Task: estimate the r2SCAN meta-GGA result for ScAu3Al in No. 12.
Answer: interband ε2 (0.5 eV) 39, interband ε2 (0.75 eV) 32, interband ε2 (1 eV) 31, interband ε2 (1.25 eV) 32, interband ε2 (1.5 eV) 28 and interband ε2 (2 eV) 23

Task: estimate the r2SCAN meta-GGA result for TiRhZn in No. 164.
Answer: interband ε2 (3 eV) 17 and interband ε2 (5 eV) 11

Q: What does r2SCAN+rVV10 give for HgSnAs2 in No. 122?
A: The interband ε2 (0.5 eV) is 5.7, the interband ε2 (0.75 eV) is 6.1, the interband ε2 (1 eV) is 7.7, the interband ε2 (1.25 eV) is 14, the interband ε2 (1.5 eV) is 19 and the interband ε2 (2 eV) is 12.

Task: estimate the r2SCAN meta-GGA result for Zr2ZnAs in Amm2.
Answer: interband ε2 (0.5 eV) 42, interband ε2 (0.75 eV) 23, interband ε2 (1 eV) 18, interband ε2 (1.25 eV) 18, interband ε2 (1.5 eV) 21 and interband ε2 (2 eV) 15

Task: estimate the r2SCAN+rVV10 result for Sr2N (strontium subnitride) in No. 166.
Answer: interband ε2 (3 eV) 5.9 and interband ε2 (5 eV) 2.5

Task: estimate the r2SCAN meta-GGA result for BaCr2P2 in No. 139.
Answer: interband ε2 (0.5 eV) 26, interband ε2 (0.75 eV) 27, interband ε2 (1 eV) 10, interband ε2 (1.25 eV) 7.3, interband ε2 (1.5 eV) 6.5 and interband ε2 (2 eV) 7.0

Q: What does r2SCAN meta-GGA give for SrMg2Ir2B in No. 123?
A: The interband ε2 (0.5 eV) is 15, the interband ε2 (0.75 eV) is 13, the interband ε2 (1 eV) is 14, the interband ε2 (1.25 eV) is 14, the interband ε2 (1.5 eV) is 9.0 and the interband ε2 (2 eV) is 9.4.

Task: estimate the r2SCAN meta-GGA result for Zr3Rh5 in No. 63.
Answer: interband ε2 (0.5 eV) 69, interband ε2 (0.75 eV) 51, interband ε2 (1 eV) 38, interband ε2 (1.25 eV) 40, interband ε2 (1.5 eV) 33 and interband ε2 (2 eV) 24

Task: estimate the r2SCAN meta-GGA result for Mg4RhIrSn2 in No. 187.
Answer: interband ε2 (0.5 eV) 22, interband ε2 (0.75 eV) 20, interband ε2 (1 eV) 15, interband ε2 (1.25 eV) 12, interband ε2 (1.5 eV) 13 and interband ε2 (2 eV) 14

Task: estimate the r2SCAN meta-GGA result for Y4CuAg2Zn in No. 166.
Answer: interband ε2 (0.5 eV) 55, interband ε2 (0.75 eV) 49, interband ε2 (1 eV) 27, interband ε2 (1.25 eV) 13, interband ε2 (1.5 eV) 9.0 and interband ε2 (2 eV) 8.6

Q: What does r2SCAN meta-GGA give for Cu5Ge2 in No. 166?
A: The interband ε2 (0.5 eV) is 92, the interband ε2 (0.75 eV) is 29, the interband ε2 (1 eV) is 11, the interband ε2 (1.25 eV) is 6.1, the interband ε2 (1.5 eV) is 3.9 and the interband ε2 (2 eV) is 2.1.

Task: estimate the r2SCAN meta-GGA result for SmOs2Si2 in No. 139.
Answer: interband ε2 (3 eV) 10 and interband ε2 (5 eV) 10

Q: What does r2SCAN meta-GGA give for Zr2AuP in No. 166?
A: The interband ε2 (0.5 eV) is 49, the interband ε2 (0.75 eV) is 44, the interband ε2 (1 eV) is 34, the interband ε2 (1.25 eV) is 31, the interband ε2 (1.5 eV) is 28 and the interband ε2 (2 eV) is 15.

Task: estimate the r2SCAN meta-GGA result for La2Rh3Pt in R-3m.
Answer: interband ε2 (3 eV) 18 and interband ε2 (5 eV) 8.6

Q: What does r2SCAN meta-GGA give for ScNi4Zn8 in No. 139?
A: The interband ε2 (3 eV) is 16 and the interband ε2 (5 eV) is 6.3.

Q: What does r2SCAN meta-GGA give for MgAg8Ga4 in C2/m?
A: The interband ε2 (0.5 eV) is 122, the interband ε2 (0.75 eV) is 77, the interband ε2 (1 eV) is 42, the interband ε2 (1.25 eV) is 26, the interband ε2 (1.5 eV) is 20 and the interband ε2 (2 eV) is 16.

Task: estimate the r2SCAN meta-GGA result for AgInSn3 in No. 12.
Answer: interband ε2 (0.5 eV) 162, interband ε2 (0.75 eV) 91, interband ε2 (1 eV) 62, interband ε2 (1.25 eV) 47, interband ε2 (1.5 eV) 42 and interband ε2 (2 eV) 28

Task: estimate the r2SCAN meta-GGA result for La2MgGa4Al3 in No. 115.
Answer: interband ε2 (3 eV) 19 and interband ε2 (5 eV) 7.1

Task: estimate the r2SCAN meta-GGA result for SrPdP in No. 198.
Answer: interband ε2 (0.5 eV) 44, interband ε2 (0.75 eV) 50, interband ε2 (1 eV) 27, interband ε2 (1.25 eV) 8.0, interband ε2 (1.5 eV) 4.0 and interband ε2 (2 eV) 14

Q: What does r2SCAN meta-GGA give for YScPt2 in No. 11?
A: The interband ε2 (0.5 eV) is 47, the interband ε2 (0.75 eV) is 39, the interband ε2 (1 eV) is 30, the interband ε2 (1.25 eV) is 24, the interband ε2 (1.5 eV) is 24 and the interband ε2 (2 eV) is 17.

Task: estimate the r2SCAN+U result for Sr2CuOsO6 in I4/m.
Answer: interband ε2 (3 eV) 5.7 and interband ε2 (5 eV) 1.3

Q: What does r2SCAN meta-GGA give for Ba2ZnGe2 in No. 12?
A: The interband ε2 (0.5 eV) is 11, the interband ε2 (0.75 eV) is 9.7, the interband ε2 (1 eV) is 11, the interband ε2 (1.25 eV) is 16, the interband ε2 (1.5 eV) is 18 and the interband ε2 (2 eV) is 23.

Q: What does r2SCAN meta-GGA give for AlB2-type gadolinium diboride?
A: The interband ε2 (3 eV) is 9.8 and the interband ε2 (5 eV) is 7.7.

Task: estimate the r2SCAN meta-GGA result for Zr3Au4 in I4/mmm.
Answer: interband ε2 (0.5 eV) 30, interband ε2 (0.75 eV) 18, interband ε2 (1 eV) 20, interband ε2 (1.25 eV) 23, interband ε2 (1.5 eV) 19 and interband ε2 (2 eV) 22